DFT results

| Crystal | Symmetry | Functional | Onset of strong absorption (10 per μm) [eV] | Reflectance at 589 nm [%] | Refractive index at 589 nm | Extinction coefficient at 589 nm | Refractive index at 193 nm | Extinction coefficient at 193 nm |
|---|---|---|---|---|---|---|---|---|
| AgScS2O8 | C2/m | DFT-PBEsol | 4.893 | 8.087 | 1.795 | 0.000 | 1.920 | 0.287 |